Computed values

Mg2CdTe3 (No. 36); r²SCAN; unit cell volume (24 atoms): 820.8 Å³; volume per atom: 34.20 Å³
Mn3CuFe6Al6 (No. 5); MACE-MPA-0 (machine-learned potential); cell volume: 381.3 Å³; number of atoms in the cell: 32